InCa2KBr6 (R3) was studied in DFT (r2SCAN), where its static dielectric constant equals 10.

HgZr4Hf (P4/mmm) was studied in PET-OMat-S (machine-learned potential) (remark: without LO-TO splitting), where its highest zone-center phonon equals 167 cm⁻¹.

Zn substituting for Co in Ba2CoPtO6 (Fm-3m) (1 in 4) was studied in DFT (r2SCAN) (remark: not the ground state), where its lattice constant a equals 8.033 Å, its mean distance from the doped site to its 6 nearest neighbours equals 2.056 Å and its change in volume per atom equals 0.886 %.

Within MS2, ordered W0.5Mo0.5Pt (P4/mmm) is found to have a formation energy of -0.3 eV per atom.

Within DFT (r2SCAN), the kyanite-type Al2GeO5(100) surface (P-1) (terminated by O (out of AlO2), with AlO (out of AlO2) and O beneath) is found to have a filled surface states above valence top of 0.59 eV and a tensile surface stress averaged over directions of -0.6 N/m.

Within DFT (r2SCAN), ordered Ga0.5Al0.5N (I-42d) (biaxially strained by -2.25% in the (001) plane) (remark: without LO-TO splitting) is found to have a highest zone-center phonon of 753 cm⁻¹.

Al3Cu2La (P6/mmm) was studied in hybrid DFT (HSE06), where its density of states within about 0.2 eV of the Fermi level equals 0.258 states/eV per atom.

Within DFT (r2SCAN), sodium disilicate (P21/c) is found to have an electron effective mass of 0.51 electron masses.